First-principles data

rhombohedral Pt7Sn2Sr3 (space group R-3m) by r2SCAN → interband part of Im ε(ω) at a photon energy of 3 eV 9.7, interband part of Im ε(ω) at a photon energy of 5 eV 5.7
monoclinic AgAlGaMg2 (space group P2_1/m) by r2SCAN → interband part of Im ε(ω) at a photon energy of 0.5 eV 63, interband part of Im ε(ω) at a photon energy of 0.75 eV 48, interband part of Im ε(ω) at a photon energy of 1 eV 33, interband part of Im ε(ω) at a photon energy of 1.25 eV 33, interband part of Im ε(ω) at a photon energy of 1.5 eV 38, interband part of Im ε(ω) at a photon energy of 2 eV 44
orthorhombic AgAu2In3SrY2 (space group Amm2) by r2SCAN → interband part of Im ε(ω) at a photon energy of 0.5 eV 24, interband part of Im ε(ω) at a photon energy of 0.75 eV 31, interband part of Im ε(ω) at a photon energy of 1 eV 49, interband part of Im ε(ω) at a photon energy of 1.25 eV 36, interband part of Im ε(ω) at a photon energy of 1.5 eV 27, interband part of Im ε(ω) at a photon energy of 2 eV 19
monoclinic AuCuPd2Ti (space group P2_1/m) by r2SCAN → interband part of Im ε(ω) at a photon energy of 0.5 eV 48, interband part of Im ε(ω) at a photon energy of 0.75 eV 32, interband part of Im ε(ω) at a photon energy of 1 eV 25, interband part of Im ε(ω) at a photon energy of 1.25 eV 34, interband part of Im ε(ω) at a photon energy of 1.5 eV 33, interband part of Im ε(ω) at a photon energy of 2 eV 29
tetragonal GaLa2P3Pt4 (space group P-4m2) by r2SCAN → interband part of Im ε(ω) at a photon energy of 3 eV 13, interband part of Im ε(ω) at a photon energy of 5 eV 8.4
cubic Cu4InZn (space group F-43m) by r2SCAN → interband part of Im ε(ω) at a photon energy of 3 eV 9.8, interband part of Im ε(ω) at a photon energy of 5 eV 5.5
orthorhombic Ir5RhTi2 (space group Pbam) by r2SCAN → interband part of Im ε(ω) at a photon energy of 0.5 eV 48, interband part of Im ε(ω) at a photon energy of 0.75 eV 28, interband part of Im ε(ω) at a photon energy of 1 eV 38, interband part of Im ε(ω) at a photon energy of 1.25 eV 42, interband part of Im ε(ω) at a photon energy of 1.5 eV 23, interband part of Im ε(ω) at a photon energy of 2 eV 39
monoclinic CS2V6 (space group C2/m) by r2SCAN → interband part of Im ε(ω) at a photon energy of 0.5 eV 113, interband part of Im ε(ω) at a photon energy of 0.75 eV 62, interband part of Im ε(ω) at a photon energy of 1 eV 45, interband part of Im ε(ω) at a photon energy of 1.25 eV 37, interband part of Im ε(ω) at a photon energy of 1.5 eV 34, interband part of Im ε(ω) at a photon energy of 2 eV 28
ZrNi4Al2 (space group P21/m) by r2SCAN → interband part of Im ε(ω) at a photon energy of 3 eV 14, interband part of Im ε(ω) at a photon energy of 5 eV 8.8
tetragonal Mg4Y3 (space group I4/mmm) by r2SCAN → interband part of Im ε(ω) at a photon energy of 3 eV 9.8, interband part of Im ε(ω) at a photon energy of 5 eV 3.2
Mg2Ag2Zn15 (space group R-3m) by r2SCAN → interband part of Im ε(ω) at a photon energy of 0.5 eV 164, interband part of Im ε(ω) at a photon energy of 0.75 eV 79, interband part of Im ε(ω) at a photon energy of 1 eV 57, interband part of Im ε(ω) at a photon energy of 1.25 eV 42, interband part of Im ε(ω) at a photon energy of 1.5 eV 32, interband part of Im ε(ω) at a photon energy of 2 eV 34
rhombohedral NiRu2Sc4Sn (space group R-3m) by r2SCAN → interband part of Im ε(ω) at a photon energy of 3 eV 15, interband part of Im ε(ω) at a photon energy of 5 eV 10